DFT results

Task: estimate the r2SCAN with the gap of HSE06, with independent particles result for double perovskite Sr2MgWO6 in I4/m, tetragonal.
Answer: maximum principal index of refraction at λ = 450 nm 2.15